Calculated properties

Compound & Space group & System & Functional & Surface ionization energy (IE) calculated with a semilocal XC functional [eV] & Surface electron affinity (semilocal DFT) [eV] \\
\hline
chalcopyrite GaCuTe$_2$ & - & (110)-oriented surface, against: TiO2 & r²SCAN+rVV10 & 4.76 & 3.98 \\
orthorhombic InNHF & Pmn2$_1$, no. 31 & (010)-oriented surface, atoms: as cut & r²SCAN+rVV10 & 8.31 & 6.80 \\
GaVI2Br & Cmcm & (010) surface, against: Si & r²SCAN+rVV10 & 4.58 & 3.13 \\
Hg2InGa2AlS8 & C2 & (10-1) surface & r2SCAN meta-GGA & 7.14 & 5.11 \\